Compound; Space group; Theory; Result
MgCd3SeTe3; Amm2; HSE; "conventional cell volume 532.3 Å³; number of formula units Z 2"
Sn3MgSe2Te2; R3m; PET-OMat-S (machine-learned potential); "volume of the unit cell (hexagonal axes, Z = 3) 696.4 Å³; volume per atom 29.02 Å³"